DFT results

r²SCAN run on rhombohedral Ba2AuO2I [R-3m] finished: cell volume (hexagonal axes, 18 atoms) = 519.2 Å³
r²SCAN run on monoclinic AlPaBr6Cl2 [Pm] finished: cell volume = 357.0 Å³, number of formula units Z = 1
r²SCAN+D3(BJ) run on CdZnSe2 [P-4m2] finished: cell volume = 100.4 Å³, number of formula units Z = 1
PBE run on rhombohedral LiBiF4 [R-3m] finished: cell volume (hexagonal axes) = 257.4 Å³, number of atoms in the cell = 18, volume per atom = 14.30 Å³
vdW-DF-cx run on cubic CuZn6 [Fm-3m] finished: cell volume = 409.8 Å³, number of formula units Z = 4
vdW-DF2 run on FeO2 [Fd-3m] finished: cell volume = 535.3 Å³, number of atoms in the cell = 48
r²SCAN run on monoclinic AgPd7O12 [P2/m] finished: cell volume (20 atoms) = 225.6 Å³, volume per atom = 11.28 Å³
BLYP run on monoclinic Tl2BiP2S7 [C2/c] (remark: it relaxed far from the starting structure) finished: cell volume (Z = 8) = 3122 Å³
AM05 run on cubic TiNb4Mo [F-43m] finished: cell volume (Z = 4) = 429.7 Å³, volume per atom = 17.90 Å³
r²SCAN run on NbN [Fm-3m] finished: cell volume = 85.62 Å³, number of atoms in the cell = 8, volume per atom = 10.70 Å³
r²SCAN run on orthorhombic Cu4Mg2SiGeS8 [Amm2] finished: cell volume = 604.1 Å³, number of formula units Z = 2, volume per atom = 18.88 Å³
RPBE run on PtPd4CoSi3 [Pm] finished: cell volume = 129.6 Å³, number of atoms in the cell = 9